Task: estimate the r2SCAN+rVV10 result for Cs3Pt2Sc3S10 (space group Cm).
Answer: total magnetic moment 0.00 μB per formula unit

Q: What does DFT-r2SCAN give for FeB (space group No. 187) (remark: the magnetic order is undecided)?
A: The total magnetic moment is 0.00 μB per formula unit.

Q: What does DFT-r2SCAN give for Rb3CoO2 (space group Pnma)?
A: The total magnetic moment is 0.00 μB per formula unit.

Q: What does DFT-r2SCAN give for L10 CuAu (space group P4/mmm)?
A: The total magnetic moment is 0.00 μB per formula unit.

Task: estimate the DFT-r2SCAN result for K3BiOs2O9 (space group P-3m1).
Answer: total magnetic moment 0.00 μB per formula unit

Task: estimate the DFT-PBEsol result for Sc₂Mn₂CoAl (space group No. 12) (remark: another spin order may be lower).
Answer: total magnetic moment 1.71 μB per formula unit

Q: What does r2SCAN+U give for Li₂₄Mn₇Cr₅O₃₆ (space group No. 1) (remark: the magnetic order is undecided)?
A: The total magnetic moment is 31.00 μB per formula unit.

Q: What does HISS give for HfRuFeGa (space group No. 216) (remark: another spin order may be lower)?
A: The total magnetic moment is 0.93 μB per formula unit.

Q: What does DFT-r2SCAN give for KBa₂Zn₂N₃ (space group No. 139)?
A: The total magnetic moment is 0.00 μB per formula unit.

Q: What does r2SCANh give for CaV3O8 (space group P21/m) (remark: the magnetic order is undecided)?
A: The total magnetic moment is 1.00 μB per formula unit.

Task: estimate the DFT-PBEsol result for TiNb₂Co₉ (space group No. 65).
Answer: total magnetic moment 0.00 μB per formula unit

Q: What does r2SCAN+rVV10 give for TaNi₂Te₃ (space group No. 11)?
A: The total magnetic moment is 0.00 μB per formula unit.